compound & symmetry & theory & result \\
\hline
monoclinic K₃PaV₂S₆ & C2/m & r2SCAN shifted to the HSE06 gap & calculated absorption threshold measured from the band-gap energy 0.02 eV; photon energy hν at the 10 per micron onset of direct absorption 2.66 eV; direct optical absorption coefficient α at λ = 589 nm 0.00 per μm; η_max of an ideal 0.5 μm thick solar cell (direct transitions only) 12.4 % \\
orthorhombic TlAlOS & Pca2₁ & r2SCAN+rVV10 shifted to the HSE06 gap & calculated absorption threshold measured from the band-gap energy 1.00 eV; photon energy hν at the 10 per micron onset of direct absorption 3.46 eV; direct optical absorption coefficient α at λ = 589 nm 0.00 per μm; η_max of an ideal 0.5 μm thick solar cell (direct transitions only) 5.9 % \\
rhombohedral Ag₂MnPuO₆ & R-3 & r2SCAN shifted to the HSE06 gap & calculated absorption threshold measured from the band-gap energy 0.04 eV; photon energy hν at the 10 per micron onset of direct absorption 1.46 eV; direct optical absorption coefficient α at λ = 589 nm 34 per μm; η_max of an ideal 0.5 μm thick solar cell (direct transitions only) 31.6 % \\
monoclinic YbTcSi₂O₇ & C2 & r2SCAN shifted to the HSE06 gap & calculated absorption threshold measured from the band-gap energy 0.04 eV; photon energy hν at the 10 per micron onset of direct absorption 1.06 eV \\